{"formula": "Cu2O4Sc", "sg": "I41/a, tetragonal", "xc": "HISS", "unit-cell volume (28 atoms) [Å³]": 273.8, "volume per atom [Å³]": 9.777}
{"formula": "MoNW", "sg": "R3m, rhombohedral", "xc": "SevenNet-l3i5 (machine-learned potential)", "unit-cell volume (hexagonal axes) [Å³]": 109.7, "number of formula units Z": 3, "volume per atom [Å³]": 12.19}
{"formula": "CNNb2", "sg": "Pnnm, orthorhombic", "xc": "DFT-PBE", "unit-cell volume (8 atoms) [Å³]": 87.61}
{"formula": "ClIrSe", "sg": "P3m1, trigonal", "xc": "r2SCAN+rVV10", "unit-cell volume [Å³]": 63.15, "number of formula units Z": 1}
{"formula": "TaNb5", "sg": "Cmmm", "xc": "DFT-HSE06", "unit-cell volume [Å³]": 214.8, "number of atoms in the cell": 12}
{"formula": "CaHf2O6Sr", "sg": "Pmc21, orthorhombic", "xc": "DFT-r2SCAN", "unit-cell volume [Å³]": 263.8, "number of formula units Z": 2, "volume per atom [Å³]": 13.19}
{"formula": "CFe2Ge2Sc2", "sg": "C2/m, monoclinic", "xc": "DFT-r2SCAN", "unit-cell volume (14 atoms) [Å³]": 206.6}
{"formula": "AlFe2Pt3", "sg": "P2/m, monoclinic", "xc": "DFT-r2SCAN", "unit-cell volume (Z = 1) [Å³]": 84.06}
{"formula": "C6H5BrN2", "sg": "P-1", "xc": "rVV10", "unit-cell volume [Å³]": 338.7, "number of atoms in the cell": 28}
{"formula": "Ge3MoNb4", "sg": "I4/mcm, tetragonal", "xc": "DFT-HSE06", "unit-cell volume (32 atoms) [Å³]": 515.2}
{"formula": "Au3InSb2", "sg": "I4/mmm, tetragonal", "xc": "SevenNet-0 (machine-learned potential)", "remark": "doubtful: it relaxed to a cell whose proportions differ from the given one's by over 8%", "unit-cell volume [Å³]": 286.0, "number of formula units Z": 2}
{"formula": "O3W", "sg": "P6322, hexagonal", "xc": "SCAN", "unit-cell volume [Å³]": 94.45, "number of atoms in the cell": 8}
{"formula": "Am2BIN2", "sg": "P21/m, monoclinic", "xc": "DFT-r2SCAN", "unit-cell volume [Å³]": 540.0, "number of atoms in the cell": 24}
{"formula": "BaGe2PtSb", "sg": "Fmm2, orthorhombic", "xc": "DFT-r2SCAN", "unit-cell volume [Å³]": 473.8, "number of formula units Z": 4}
{"formula": "Dy2S6Sc3", "sg": "C2/m, monoclinic", "xc": "DFT-r2SCAN", "unit-cell volume [Å³]": 452.8, "number of atoms in the cell": 22}
{"formula": "AgAl12Au2CuLa4", "sg": "I4mm, tetragonal", "xc": "PET-OMat-S (machine-learned potential)", "unit-cell volume (Z = 2) [Å³]": 831.6}